crystal, symmetry, functional, undoped conductivity over relaxation time (600 K) [×10¹⁸ per Ω m s], undoped conductivity over relaxation time (900 K) [×10¹⁸ per Ω m s]
Ba4BiSbO, I4mm, HSE06 + SOC, 0.0032, 0.053